1. antifluorite K2Se [Fm-3m], on the r2SCAN+rVV10 structure: G₀W₀@r²SCAN computed least direct gap 4.20 eV
2. melt-quenched amorphous Si0.57Ca0.43O0.99N0.39: r²SCAN+rVV10 (remark: a learned potential made the glass) density 2.866 g/cm³, Young's modulus 92.698 GPa, mean coordination of the cations 4.876, mean bond length 2.071 Å, formation energy -2.631 eV/atom
3. Cd3Zn3SeTe5 [P1], Ag substituting for Cd (site 2 of 3), 1 in 6: DFT (r2SCAN) substitution energy 1.4 eV
4. SrPt2In [R-3m]: DFT (r2SCAN) formation energy -0.8 eV/atom
5. AgCuGa [#9]: SG4 (remark: doubtful: it includes the strain energy of another functional's geometry) formation energy -0.1 eV/atom
6. epsilon-Bi2O3, (100) face, terminated by Bi over O, from the bulk band edges: DFT (r2SCAN) surface ionization energy 5.1 eV
7. Y3MgAgAu2Al2 [#38]: DFT (r2SCAN) plasma frequency 3.76 eV, rms Fermi velocity 4.60 ×10⁵ m/s, resistivity times mean free path 17.6 ×10⁻¹⁶ Ω m², lowest plasma frequency 2.40 eV, highest plasma frequency 5.43 eV, resistivity times mean free path along best axis 8.83 ×10⁻¹⁶ Ω m²
8. Li2S·5H2O [#63]: r²SCAN+SOC valence spin splitting 0.00 meV, valence spin splitting coefficient α 0.00 eV Å, conduction spin splitting 0.00 meV, conduction spin splitting coefficient α 0.00 eV Å
9. GdY3O6 [#5]: r²SCAN and HSE06 (remark: signs depend on the cell's orientation) piezoelectric strain coefficient (d34) 0.2 pC/N, piezoelectric strain coefficient (d36) 0.0 pC/N
10. Ba2In15Sn2 [#166]: DFT (r2SCAN) mean Bader charge (Ba) 1.27 e, mean Bader charge (In) -0.14 e, mean Bader charge (Sn) -0.20 e
11. Mg2Hg2RuO6 [#12]: r²SCAN shifted to the HSE06 gap computed onset above band gap 0.39 eV, onset of direct absorption at 10 per μm 2.75 eV, direct absorption at 589 nm 0.00 per μm, efficiency of an ideal solar cell 0.5 μm thick by direct absorption 9.5 %
12. Fe3B2 [P4/mbm], (100) surface, ending in half a plane of Fe over B: DFT (r2SCAN) tensile surface stress averaged over directions 3.4 N/m
13. CaSnSb2O8 [Cmmm]: DFT-PBEsol (remark: doubtful: it relaxed to a cell whose proportions differ from the given one's by over 8%) lowest optical phonon at the zone centre (negative if imaginary) 81.42 cm⁻¹, mean electronic relative permittivity 4.568, long-wavelength refractive index (mean over directions) 2.137
14. AgBiP2Se6 [#148]: r²SCAN+rVV10 mean Bader charge (Ag) 0.36 e, mean Bader charge (Bi) 1.15 e, mean Bader charge (P) 0.42 e, mean Bader charge (Se) -0.39 e
15. Mn4OF6 [#137]: r²SCAN+U formation energy -2.8 eV/atom
16. Sr6Ga5 [#71]: DFT (r2SCAN) formation energy -0.4 eV/atom
17. Cs2MnP2Se6 [P21/c]: r²SCAN+rVV10 distance to the next valence band of its spin 0.00 eV
18. NpNTe [#129]: r²SCAN+rVV10 nearest neighbours (Np–N) 2.27 Å, nearest neighbours (Np–Te) 3.23 Å
19. Ti4O4TeS3 [#107]: rev-vdW-DF2 formation energy -2.1 eV/atom
20. Ca2AgAu4Sn3 [#115]: DFT (r2SCAN) permittivity at 633 nm (ε1) -4.6, permittivity at 633 nm (ε2) 16
21. C12H8F2N2O2 [#2]: r²SCAN+rVV10 electron density of states mass 9.8 m_e, effective density of conduction states at 300 K 7.7e+20 per cm³, distance to the next conduction band 0.06 eV, hole mass 3.2 m_e, hole density of states mass 5.3 m_e, effective density of valence states at 300 K 3.1e+20 per cm³
22. MgIr4Ga3 [R-3m]: DFT (r2SCAN) formation energy -0.5 eV/atom
23. ScCuPb [#189], +1.6% biaxial strain in the (10-10) plane: DFT (r2SCAN) volume 20 Å³/atom
24. CuBSeS [#9]: DFT (r2SCAN) shear modulus 60.6 GPa, Young's modulus 154 GPa, Poisson ratio 0.27, density 4.99 g/cm³, hydrostatic bulk modulus 109 GPa, universal anisotropy index 0.57
25. K2ZnSi2O6 [#20]: DFT (r2SCAN) rms displacement along one axis at 0 K (K) 0.064 Å, rms displacement along one axis at 0 K (Zn) 0.043 Å, rms displacement along one axis at 0 K (Si) 0.044 Å, rms displacement along one axis at 0 K (O) 0.061 Å
26. ZnAlF6 [#148]: DFT (r2SCAN) unscreened plasma energy of free electrons 0.81 eV, least unscreened plasma energy over polarisations 0.73 eV, lowest plasmon 1.82 eV, width of clear window above plasmon 0.00 eV, sunlight absorbed by an opaque piece 74 %, daylight through a 10 nm film 92 %
27. Cr2Pt8P [#123]: DFT (r2SCAN) wavelength (dip in reflectance) 540 nm, reflectance (dip in reflectance) 60 %
28. VNbO5 [#129]: r²SCAN+D3(BJ) lowest optical phonon at the zone centre (negative if imaginary) -39.31 cm⁻¹
29. PdAuF6 [#2]: r²SCAN+rVV10 energy above hull 49 meV/atom, cohesive energy 2.98 eV/atom, density 6.59 g/cm³, formation energy with spin-orbit coupling -1.285 eV/atom
30. Ca4PCl5 [#12], -1% uniaxial strain along [100]: WC volume 27 Å³/atom
31. La2ScRhO6 [#14]: DFT (r2SCAN) electron density of states mass 1.8 m_e, effective density of conduction states at 300 K 6.2e+19 per cm³, distance to the next conduction band 0.00 eV, hole mass 3.8 m_e, hole density of states mass 8.1 m_e, effective density of valence states at 300 K 5.8e+20 per cm³
32. Ag5InF8 [#82]: r²SCAN shifted to the HSE06 gap refractive index at 589 nm (across c) 1.91, refractive index at 589 nm (along c) 1.89